Calculated properties

LDA predicts that MnAg$_{2}$Sn (space group Fm$\bar{3}$m, #225) (remark: another spin order may be lower) has a total magnetic moment of 3.96 μB per formula unit.

r2SCAN gives MnZrO$_{3}$ (space group R3c, #161) a net moment per formula unit of 0.00 μB.

PBEsol predicts that Ti$_{4}$Co$_{3}$Pt (space group C2/m, #12) (remark: doubtful: the cells may differ in a second way, such as a distortion that only some of them made, so their differences needn't come from the stated change) has a net moment per formula unit of 0.47 μB.

r2SCAN predicts that FeAl$_{3}$Sb$_{4}$ (space group P$\bar{4}$m2, #115) has a magnetic moment per formula unit of 0.00 μB.

r²SCAN+D4 gives ThMn12-type TiBe$_{12}$ a net magnetic moment of 0.00 μB/formula unit.

r2SCAN predicts that BaSrCuSi (space group Pmmn) has a total spin moment per formula unit of 0.00 μB.

r2SCAN predicts that Ba$_{4}$CoFe$_{3}$O$_{11}$ (space group P4/mmm, #123) has a magnetic moment of 16.18 μB/formula unit.

r²SCAN+rVV10 gives Hf$_{2}$NH$_{2}$ (space group P$\bar{3}$m1, #164) a net moment per formula unit of 0.00 μB.